V2TiO6 (space group #8) by r2SCAN+U => stiffness coefficient c46 -13.4 GPa